formula, space group, method, unit cell volume (Z = 2) [Å³]
BaNaSb, P6₃/mmc, r²SCAN, 211.1